Simulation summary

compound; symmetry; system; functional; remark; result; observed
Ag2Ta4O11; R-3c; vacancy on the oxygen sublattice (VO), frac. coords [0.03, 0.28, 0.53], Wyckoff symbol 36f; HSE06 hybrid DFT; further charges may be stable; "ε(2+/0) − E_v 2.86 eV; E_c − ε(2+/0) 1.27 eV"; -
Sc3NiGa2Al3; P-62m; -; PET-OMat-S (machine-learned potential); -; lowest ω_opt(Γ) (< 0 if imaginary) 146.9 cm⁻¹; -
C18H15IO2S; P2_1; -; r2SCAN+rVV10; -; mean atomic volume 10.5 Å3/atom; -
1T-Gd2CCl2; -; -; r2SCAN+rVV10; -; "per-axis rms displacement of Gd atoms from equilibrium at 298 K 0.084 Å; per-axis rms displacement of C atoms from equilibrium at 298 K 0.097 Å; per-axis rms displacement of Cl atoms from equilibrium at 298 K 0.103 Å"; -
Ca5Au4Bi; P4/mmm; -; r2SCAN meta-GGA; -; formation energy from the elements -0.82 eV atom⁻¹; -
La5IrGe2; Pbam; -; r2SCAN meta-GGA; -; "n(La 5d) per atom summed over filled states 2.1; occupied La 5d band center relative to the Fermi level -1.81 eV; n(La 4f) per atom summed over filled states 0.2; occupied La 4f band center relative to the Fermi level -1.57 eV; n(Ir 5d) per atom summed over filled states 7.9; occupied Ir 5d band center relative to the Fermi level -2.88 eV"; -
CH3NH3SnCl3; Pm; -; r2SCAN+rVV10; -; "N–H nearest-neighbor distance 1.02 Å; H–C nearest-neighbor distance 1.09 Å; H–Cl nearest-neighbor distance 2.27 Å; Sn–Cl nearest-neighbor distance 2.56 Å"; -
W4Nb3; R3m; -; DFT (PBEsol); -; "lowest ω_opt(Γ) (< 0 if imaginary) 134.7 cm⁻¹; ab-plane electron-phonon resistivity at 300 K 4.926 uOhm cm; phonon-limited electrical resistivity ρ_c at 300 K 5.181 uOhm cm; electron-phonon coupling constant λ 0.227; mean free path of electrons at 300 K 17.96 nm"; -
Sc2NiRh3; R-3m; -; r2SCAN meta-GGA; metallic, and in good metals electrons carry most of the heat; "B/G ratio 2.43; longitudinal wave speed c_L 5.85 km/s; transverse acoustic velocity 3.01 km/s; v_m 3.37 km/s; Debye temperature (Θ_D) 403 K; minimum lattice thermal conductivity 1.1 W/(m·K)"; -
Sc5CS5; C2/m; -; r2SCAN meta-GGA; -; mean atomic volume 18.1 Å3/atom; -
corundum-type Ga2O3; -; -; BLYP; -; calculated direct gap E_g,dir 2.001 eV; smallest direct gap = 5.3 eV (α (corundum))
CsIrPbH6; P3m1; 193Ir Mössbauer spectrum; r2SCAN meta-GGA; -; isomer shift at Ir nuclei with respect to a metallic Ir absorber 0.49 mm/s; -